orthorhombic Ta2Nb2CN3 (space group Amm2) by r²SCAN -> cell volume per atom 11.0 Å^3/atom
BaHf2CuAs4 (space group Cmcm) by r²SCAN -> average Bader volume of Ba 25.8 Å^3, average Bader volume of Hf 14.6 Å^3, average Bader volume of Cu 13.6 Å^3, average Bader volume of As 28.5 Å^3
Ti5Si4(100)/BaO2H2(011) by r2SCAN+rVV10 with HSE06 band edges (remark: this method failed a lab check: a barrier's change between two metals on one substrate) -> n-SBH 2.31 eV, p-SBH 4.17 eV
SbO(AsO4) (space group P212121), at 600 K by r²SCAN -> 50% quantile of the κL-weighted phonon frequency distribution for a 100 nm grain size 62 cm⁻¹, 90% quantile of the κL-weighted phonon frequency distribution for a 100 nm grain size 170 cm⁻¹
tetragonal ZnBeGe2N4 (space group I-4) by r²SCAN -> largest thickness-shear coupling k² 0.2 %, maximum effective transverse piezoelectric stress constant of a clamped thin film 0.19 C m⁻², energy harvesting figure of merit in the optimum orientation 0.4 GPa
tetragonal Ba2TaO4 (space group I4/mmm) by HSE -> cell volume per atom 15.9 Å^3/atom
wolframite-type GaTaO4 (space group P2/c), -2.4% equibiaxial strain in (001) by r²SCAN -> cell volume per atom 10.3 Å^3/atom
orthorhombic Bi2InNbO7 (space group Imma) by r²SCAN -> number of electrons in occupied 5p states per In atom 0.7, barycentre of the filled part of the In 5p band referenced to the valence band edge Ev -3.32 eV, number of electrons in occupied 4d states per Nb atom 2.5, barycentre of the filled part of the Nb 4d band referenced to the valence band edge Ev -4.08 eV, number of electrons in occupied 2p states per O atom 4.9, barycentre of the filled part of the O 2p band referenced to the valence band edge Ev -2.52 eV
monoclinic VOF3 (space group Pc), for T = 300 K by r2SCAN+rVV10 -> cubic-to-harmonic force ratio in percent at classical thermal displacements 15, four-phonon scattering as a percentage of all scattering of heat-carrying phonons 25, coherences' conductivity κC as a percentage of total lattice thermal conductivity 19
Sr2Ca3Ga2 (space group C2/m) by r²SCAN -> E_form -0.29 eV per atom
C12H12Cl4N2Pd (space group P-1) by r2SCAN+rVV10 -> E above hull 179 meV atom⁻¹, cohesive energy 4.72 eV per atom, ρ 2.06 g/cm^3
rhombohedral Bi3Se4 (space group R-3m), for T = 300 K by r2SCAN+rVV10 (remark: metallic, and in good metals electrons carry most of the heat; the lattice part leaves out scattering by electrons, so may be too high) -> electronic thermal conductivity at room temperature from the Wiedemann–Franz law (PBEsol+SOC) 8.2 W/mK, phonon thermal conductivity 1.1 W/mK, lattice contribution to thermal conductivity in the isotopically pure limit 1.1 W/mK, polycrystalline lattice thermal conductivity (100 nm grain size) 0.98 W/mK, lattice contribution to the thermal diffusivity 0.80 mm²/s, CV/V 1.40 MJ/(m³ K), mode-heat-capacity-weighted average anharmonic linewidth as a percentage of frequency 5.8
PdCu12Au3 (space group P4/mmm) by r²SCAN -> cell volume per atom 12.8 Å^3/atom
melt-quenched amorphous Hf0.39Zr0.36La0.25O1.711N0.109 by r2SCAN+rVV10 (remark: a learned potential made the glass) -> mass density 7.14 g/cm^3
monoclinic BiSb7Te12 (space group C2/m) by r2SCAN+rVV10 -> rms displacement u_rms of Bi along [100] at T = 298 K 0.123 Å, √⟨u_b²⟩ of Bi at 298 K 0.120 Å, Bi c-axis RMS displacement at 298 K 0.140 Å, rms displacement u_rms of Sb along [100] at T = 298 K 0.124 Å, √⟨u_b²⟩ of Sb at 298 K 0.121 Å, Sb c-axis RMS displacement at 298 K 0.147 Å
pyrochlore La2Hf2O7 by HSE -> HSE06 BTE lattice thermal conductivity κL in the best-conducting direction at room temperature 2.43 W/mK
tetragonal CoNi2Al3 (space group P4/mmm) by r²SCAN -> number of electrons in occupied 3d states per Co atom 8.1, occupied Co 3d band center relative to the Fermi level -1.98 eV, number of electrons in occupied 3d states per Ni atom 9.0, occupied Ni 3d band center relative to the Fermi level -2.48 eV, number of electrons in occupied 3p states per Al atom 2.4, occupied Al 3p band center relative to the Fermi level -4.51 eV
orthorhombic SiS (space group Cmc21) by r2SCAN+D4 -> G 21 GPa, Young modulus 52 GPa
Ga2MoSe6 (space group P1) by r2SCAN+rVV10 -> ρ 5.36 g/cm^3, energy above the convex hull of competing phases 52 meV atom⁻¹, cohesive energy 3.73 eV per atom
Ta2AlC MAX phase (space group P63/mmc) by r²SCAN -> interband imaginary permittivity ε″ at 0.5 eV 19, interband imaginary permittivity ε″ at 0.75 eV 21, interband imaginary permittivity ε″ at 1 eV 20, interband imaginary permittivity ε″ at 1.25 eV 19, interband imaginary permittivity ε″ at 1.5 eV 19, interband imaginary permittivity ε″ at 2 eV 16
triclinic C7H6CuIN4 (space group P-1) by r2SCAN+rVV10 -> average QTAIM charge of Cu 0.58 e, average QTAIM charge of C 0.51 e, average QTAIM charge of N -1.07 e, average QTAIM charge of H 0.12 e, average QTAIM charge of I -0.56 e
tetragonal Ti3Rh2Au (space group P4/mmm) by r²SCAN -> C_abs/V of a small sphere in water (400–700 nm) 14 μm²/μm³, C_abs/V of a small sphere in water (700–1350 nm) 4.7 μm²/μm³
tetragonal NiSn4 (space group I4/mmm), -2.4% equibiaxial strain in (001) by r²SCAN -> cell volume per atom 22.8 Å^3/atom
orthorhombic Gd2ZrO5 (space group Cmcm) by r²SCAN -> electron DOS effective mass 0.61 m0, NC (300 K) 1.2e+19 cm^-3, energy of the next same-spin conduction band above the lowest conduction band 0.50 eV, hole effective mass 2.3 m0, hole density-of-states effective mass 3.6 m0, effective valence band density of states (300 K) 1.7e+20 cm^-3